Computed values

Task: estimate the r2SCAN result for GeZr3O8 [No. 121].
Answer: volume of the unit cell (Z = 2) 263.9 Å³ and volume per atom 11.00 Å³

Task: estimate the PBE result for TaGa3 [No. 139].
Answer: volume of the unit cell 129.2 Å³ and number of atoms in the cell 8

Task: estimate the r2SCAN result for Ti4TaC2N3 [No. 160].
Answer: volume of the unit cell (hexagonal axes) 300.9 Å³ and number of atoms in the cell 30

Q: What does r2SCAN give for CaYAuAg [No. 216]?
A: The volume of the unit cell is 373.9 Å³ and the number of formula units Z is 4.

Q: What does r2SCAN give for W9Tc11Zn3Si37 [No. 99]?
A: The volume of the unit cell is 787.8 Å³, the number of formula units Z is 1 and the volume per atom is 13.13 Å³.

Task: estimate the SevenNet-0 (machine-learned potential) result for Ni3TeO6 [No. 146].
Answer: volume of the unit cell (hexagonal axes, 30 atoms) 322.3 Å³ and volume per atom 10.74 Å³

Q: What does PBE give for Pb3Hg3Zn2Se8 [No. 35]?
A: The volume of the unit cell is 1030 Å³ and the number of formula units Z is 2.

Task: estimate the r2SCAN+rVV10 result for PtS2 [No. 186].
Answer: volume of the unit cell (6 atoms) 116.0 Å³